Simulation summary

Crystal & Space group & Case & Method & Remark & Result \\
\hline
Ba2FeH6 & Fm-3m & - & WC & - & hole effective mass (harmonic mean over directions) 6.680 m₀; arithmetic mean of the Voigt and Reuss shear moduli 22.31 GPa; isotropic Young's modulus in the Voigt–Reuss–Hill (VRH) scheme 57.89 GPa; C11 89.13 GPa; C12 26.75 GPa \\
KLiMgSe2 & I-4m2 & - & vdW-DF-cx & - & hole effective mass (harmonic mean over directions) 0.938 m₀ \\
SnCl3Br & Pmn2_1 & at a pressure of 0.5 GPa & r²SCAN & - & hole effective mass (harmonic mean over directions) 2.144 m₀ \\
InGaMo2O8 & P-3m1 & - & r²SCAN & doubtful & hole effective mass (harmonic mean over directions) 2.337 m₀ \\